[r²SCAN+rVV10] amorphous Ta49Zr29Hf22 oxide (remark: a learned potential made the glass): mass density ρ_m = 7.548 g cm⁻³, elastic modulus = 113.260 GPa, average coordination number of the cations = 6.155, mean bond length = 2.053 Å, energy of formation = -3.341 eV atom⁻¹
[GGA-PBEsol] CaCoZn3 (Pm-3m), on the lattice of BaCoZn3: net magnetization = 0.00 μB per atom
[r²SCAN+rVV10] SrAuCrTe3 (P21/m): formation energy from the elements = -0.80 eV atom⁻¹
[r²SCAN] CoRh4Ir5 (P4/mmm), 193Ir Mössbauer spectrum: site-averaged isomer shift δ_IS (rel. to Ir metal) = 0.48 mm/s